ZrAu2In (space group Fm-3m), on the lattice of ZrCu2In by DFT-LDA (remark: doubtful) → Fermi-surface average of vF 7.381 10⁵ m/s
hexagonal close-packed Re by DFT-LDA → Fermi-surface average of vF 5.725 10⁵ m/s